Within HSE06 + spin-orbit coupling, Hg0.3125Zn0.4375Cd0.25S/GaAs on GaAs(110) is found to have a ΔEv (Hg₀.₃₁₂₅Zn₀.₄₃₇₅Cd₀.₂₅S relative to GaAs) of -1.17 eV, a calculated energy gap of Hg₀.₃₁₂₅Zn₀.₄₃₇₅Cd₀.₂₅S of 1.83 eV and a calculated energy gap of GaAs of 1.30 eV.
Within r2SCAN+rVV10 with HSE06 band edges, interstitial Br in ThNBr (space group P4/nmm) is found to have a zero-phonon line (ZPL) for electron capture at q = 0 of 2.94 eV, a lattice reorganization energy λ (e⁻ capture, initial q = 0) of 0.90 eV, an avg. phonon energy (e⁻ capture at q = 0) of 23 meV, a configuration-coordinate crossing-point barrier for electron capture by the 0 charge state of 1.16 eV, a photoluminescence peak energy for radiative recombination of a conduction-band electron with the defect in charge state 0 of 2.04 eV and an emission linewidth at 300 K for electron capture by the 0 charge state of 0.52 eV.
monoclinic Fe₅CaAs₃ (space group P2₁/m) was studied in r²SCAN, where its maximum magnetic moment on an individual atom equals 3.15 Bohr magnetons, its saturation magnetisation μ_0M_s equals 0.31 T, its abs(P(EF)) equals 15 % and its energy of the lowest non-ferromagnetic order relative to the ferromagnetic state equals -56 meV per magnetic atom.
tetragonal Mn₂Ag₅Sb (space group I4mm) was studied in r²SCAN, where its formation energy per atom equals 0.06 eV/atom.
Within r2SCAN+rVV10 with HSE06 band edges, orthorhombic AlYSr₂Te₅ (space group Cmc2₁) is found to have a Fermi-level limit for hole doping measured upward from the top of the valence band of 0.31 eV and an n-type doping limit below the CBM of -0.08 eV.
Within r2SCAN+U shifted to the HSE06 gap, triclinic Fe₁₀OF₁₉ (space group P1) is found to have a long-wavelength index of refraction of 1.61, an electronic part of the relative permittivity (εel) of 2.59, a n at 589 nm of 1.64, a long-wavelength birefringence of 0.074, a birefringence at 589 nm of 0.118 and a lowest photon energy with direct absorption coefficient α_dir ≥ 1 μm⁻¹ of 2.96 eV.
monoclinic SrYbCN₂Br₂ (space group Cm) was studied in HSE, where its calculated energy gap equals 2.91 eV.
Nb₂B₃(010)/MnF₂(100) was studied in r2SCAN+rVV10 (remark: this method failed a lab check: work of separation), where its work of separation equals 1.62 J m⁻².
Within HSE, PtCdAgZn (space group P4mm) (on the lattice of PtAuAgZn) (remark: doubtful) is found to have an average Fermi velocity of 10.57 10⁵ m/s.
Within HSE, a substitutional Ge impurity at the As site in orthorhombic Sr₃As₄ (space group Fdd2) (16b (0.09, 0.5, 0.0)) is found to have a transition level ε(0/+) measured from the VBM of 0.15 eV, a transition level ε(0/+) measured down from the CBM of 1.00 eV, a transition level ε(-/0) measured from the VBM of 0.59 eV and a transition level ε(-/0) measured down from the CBM of 0.55 eV.
RbTl2U3Se8 (space group Cm) was studied in r2SCAN+rVV10, where its calculated fundamental gap including spin–orbit effects equals 0.00 eV.
A (201)-oriented surface of orthorhombic Co₃Mn (space group Cmmm) was studied in r²SCAN, where its E_surf equals 2.43 J m⁻².
trigonal NiBaIO₆ (space group P312) was studied in HSE, where its calculated energy gap equals 2.18 eV.
Within r²SCAN, CaRu4Ge6 (space group I-42m) is found to have a Ru 4d PDOS per atom integrated over occupied states of 7.5, a centre of gravity of the occupied Ru 4d states with respect to the Fermi energy of -2.28 eV, a Ge 4s PDOS per atom integrated over occupied states of 1.5, a centre of gravity of the occupied Ge 4s states with respect to the Fermi energy of -8.30 eV, a Ge 4p PDOS per atom integrated over occupied states of 2.6 and a centre of gravity of the occupied Ge 4p states with respect to the Fermi energy of -2.91 eV.
tetragonal CuTl₂CsCl₅ (space group I4/mcm) was studied in r2SCAN+rVV10, where its Cu-site μ_spin magnitude (incl. SOC) equals 0.51 Bohr magnetons.
Mn6GaSn2Si3 (space group Cmmm) was studied in MACE-MPA-0 (machine-learned potential), where its atomic volume equals 13.9 Å^3/atom.
Within anisotropic Eliashberg theory in r2SCAN, tetragonal In₂Mg₆N (space group P4/mmm) is found to have an anisotropic Eliashberg Tc (r2SCAN, with any spin-orbit correction) of 0.0 K.
the Ba₃P₂O₈(0001)/Tm₂O₂S(0001) heterojunction was studied in r2SCAN+rVV10 with HSE06 band edges (remark: 4f levels left out), where its ΔEv (Ba₃P₂O₈ relative to Tm₂O₂S) equals -1.76 eV and its ΔEc (Ba₃P₂O₈ relative to Tm₂O₂S) equals 1.16 eV.
Within r²SCAN, orthorhombic Ga₁₁Ca₃ (space group Immm) is found to have a CIELAB lightness of 84, a colour parameter a* of 0.00, a b* of -2 and a chroma C* of 2.
cubic GaRhNbLi (space group F4̄3m) was studied in GGA-PBEsol, where its mh* (harmonic average over directions) equals 0.255 mₑ, its modulus of rigidity (Hill average) equals 82.75 GPa, its isotropic Young's modulus in the Voigt–Reuss–Hill (VRH) scheme equals 213.2 GPa, its elastic stiffness coefficient c11 equals 229.7 GPa and its elastic stiffness coefficient c12 equals 137.2 GPa.
FeNi₃(100)/Si(100) was studied in r2SCAN+rVV10 (remark: this method failed a lab check: work of separation), where its work of separation equals 3.40 J m⁻².
Within r²SCAN, Ta3B4 on ZnTe(110) is found to have an interfacial energy γ of 1.98 J m⁻².
monoclinic Ru₃La₄C₅ (space group C2/m) was studied in r²SCAN, where its lanthanum 5d density of states at the Fermi energy per eV per lanthanum atom equals 0.44, its lanthanum 4f density of states at the Fermi energy per eV per lanthanum atom equals 0.059, its ruthenium 4d density of states at the Fermi energy per eV per ruthenium atom equals 0.66 and its carbon 2p density of states at the Fermi energy per eV per carbon atom equals 0.15.
Within r2SCAN+rVV10, trigonal CoCuK₂H₆ (space group P3̄m1) (remark: doubtful) is found to have a mh* (harmonic average over directions) of 1.835 mₑ.
Within r²SCAN, monoclinic Pu₃HgK₂O₁₂ (space group C2/m) is found to have an energy above the ground-state hull of 80 meV/atom, an atomisation energy per atom of 4.73 eV/atom, a crystallographic density Dx of 6.60 g/cc and a DFT+SOC formation energy of -2.264 eV/atom.
monoclinic RhScLa₂O₆ (space group P2₁/c) was studied in r²SCAN, where its calculated energy gap equals 2.11 eV.
triclinic C₁₃H₁₂CuN₂O₈ (space group P1̄) was studied in HSE, where its calculated smallest valence-to-conduction band separation at the same k-point equals 3.86 eV.
cubic InMo₃ (space group Pm3̄n) was studied in GGA-PBEsol (remark: without LO-TO splitting), where its maximum zone-center phonon frequency (no LO-TO splitting) equals 242 cm-1.
IrPdZn4 (space group C2/m) was studied in r²SCAN, where its width of the hyperbolic region equals 0.00 eV and its mean imaginary dielectric constant ε₂ due to interband transitions at wavelengths of 800 to 2500 nm equals 31.
Within r²SCAN, Au5GaBi (space group P4/mmm) is found to have a magnitude of e²qQ/h at the Bi site of 235 MHz and a maximum bismuth nuclear quadrupole resonance (NQR) frequency of 39.2 MHz.
Within r2SCAN-L, tetragonal Pt₈Zr (space group I4/mmm) is found to have an atomic volume of 16.1 Å^3/atom.
Within r²SCAN, Rb2BiMoO4(PO4) (space group Ibca) is found to have a Rb 4p PDOS per atom integrated over occupied states of 6.0, an occupied Rb 4p band center relative to the valence band maximum of -8.71 eV, a Bi 6s PDOS per atom integrated over occupied states of 1.9, an occupied Bi 6s band center relative to the valence band maximum of -7.45 eV, a Bi 6p PDOS per atom integrated over occupied states of 1.2 and an occupied Bi 6p band center relative to the valence band maximum of -4.06 eV.